Calculated properties

Task: estimate the r2SCAN result for Hf$_{4}$AuC$_{2}$Sb (space group P$\bar{6}$m2, no. 187) (remark: metallic, and in good metals electrons carry most of the heat).
Answer: P-wave velocity V$_{P}$ 4.32 km s⁻¹, v$_{t}$ 2.18 km s⁻¹, average elastic wave velocity v$_{m}$ 2.45 km s⁻¹, Θ$_{D}$ 284 K and κ$_{min}$ 0.74 W m⁻¹ K⁻¹

Task: estimate the the study of a defect (r2SCAN, against HSE06's band edges) result for interstitial Li in CoSbS (space group P213).
Answer: defect formation energy (DFE) with E$_{F}$ at the center of the band gap, under defect-favoring growth conditions 3.05 eV and interstitial E$_{f}$ at E$_{F}$ = E$_{g}$/2 (elemental chemical potential) 0.94 eV

Q: What does r2SCAN+U+rVV10 give for FeOBr (space group Pmmn, no. 59)?
A: The m$_{h}$* along a is 0.30 m_e and the effective hole mass along the crystallographic c axis is 3.9 m_e.

Task: estimate the HSE06+SOC result for hole carriers in InGaF$_{4}$ (space group C2/c, no. 15).
Answer: maximum PF/τ at room temperature 8.5 ×10¹⁰ W/(m K² s), maximum PF/τ at 600 K 18 ×10¹⁰ W/(m K² s) and maximum PF/τ at 900 K 25 ×10¹⁰ W/(m K² s)

Q: What does r2SCAN give for Y8Ge5Sb (space group I-4) (remark: the magnetic order is undecided)?
A: The maximum on-site magnetic moment is 0.06 Bohr magnetons, the saturation magnetic polarisation J$_{s}$ is 0.02 T and the absolute DOS spin polarization at E$_{F}$ is 41 %.

Task: estimate the r2SCAN+rVV10 shifted to the HSE06 gap result for Ag2SnSeS2 (space group Cmc21).
Answer: refractive index along the a axis at 589 nm 3.13, refractive index at 589 nm for light polarized along b 2.93 and real part of the refractive index for E ∥ c at 589 nm 2.91

Q: What does r2SCAN+rVV10 give for RbNaMg$_{2}$Br$_{6}$ (space group C2/c, no. 15)?
A: The formation energy per atom is -1.70 eV atom⁻¹.

Task: estimate the PBEsol+SOC result for C49 HfSi2 (space group Cmcm).
Answer: electron-phonon coupling parameter λ$_{ep}$ 0.23, Σλ_ν/λ for the three lowest phonon branches (ν = 1–3) 24 %, critical temperature for superconductivity 0.00 K, anisotropic superconducting transition temperature 0.00 K, phonon-enhanced Sommerfeld coefficient 1.9 mJ/(K² mol of formula units) and spin-summed Fermi-level DOS 0.22 per eV per atom

Q: What does HISS give for TlBiS$_{2}$ (space group R$\bar{3}$m, no. 166) (on the r2SCAN+rVV10 structure)?
A: The computed smallest direct gap is 1.01 eV.
In the lab, TlBiS2 (R-3m) shows a band gap of 0.4 eV.

Q: What does r2SCAN+rVV10 give for Cs$_{2}$HgBr$_{3}$Cl (space group Immm, no. 71)?
A: The computed smallest same-k valence-to-conduction gap with SOC is 2.29 eV.

Q: What does PBEsol give for Ba$_{3}$Sr$_{2}$Pt (space group Immm, no. 71)?
A: The formation energy per atom is -0.30 eV atom⁻¹.

Task: estimate the r2SCAN+SOC result for ICl$_{3}$ (space group P$\bar{1}$, no. 2).
Answer: VB spin splitting 0.00 meV, coefficient α of the SOC-induced valence-band spin splitting 0.00 eV Å, CB spin splitting 0.00 meV and spin-splitting parameter α of the conduction band 0.00 eV Å